Computed values

## AgMg3Ba2 (R-3m, no. 166)
rev-vdW-DF2 results
volume of the conventional unit cell (hexagonal axes, 18 atoms): 572.1 Å³
volume per atom: 31.78 Å³

## Ga3Y6Zn2Si (I4mm, no. 107)
PBEsol results
volume of the conventional unit cell (Z = 2): 519.2 Å³
volume per atom: 21.63 Å³

## BiLa4P2Te (P2/m, no. 10)
PBEsol results
unit cell volume: 240.3 Å³
number of atoms in the cell: 8

## NbTaCN (Cm, no. 8)
PET-OMAD-S (machine-learned potential) results
volume of the conventional unit cell: 87.66 Å³
number of formula units Z: 2

## Na4Co3IrTe8 (R-3m)
PBEsol results
volume of the conventional unit cell (hexagonal axes): 1323 Å³
number of formula units Z: 3

## B19 PtV
PBEsol results
unit cell volume: 55.14 Å³
number of atoms in the cell: 4

## CdAg2GeTe4 (I-4, no. 82)
r2SCAN+rVV10 results
volume of the conventional unit cell (16 atoms): 506.7 Å³

## antiperovskite ZnFe3C
SevenNet-l3i5 (machine-learned potential) results
unit cell volume (5 atoms): 53.75 Å³

## IrNa4O4 (I4/m, no. 87)
SevenNet-0 (machine-learned potential) results
unit cell volume: 256.3 Å³
number of atoms in the cell: 18
volume per atom: 14.24 Å³

## ZnCu14Rh (Amm2, no. 38)
r2SCAN results
unit cell volume (Z = 2): 375.7 Å³

## In2PAs (Pmc21, no. 26)
PBEsol results
unit cell volume (8 atoms): 213.5 Å³

## Sc2AsP (P4/mmm)
PET-OMat-S (machine-learned potential) results
volume of the conventional unit cell (4 atoms): 79.01 Å³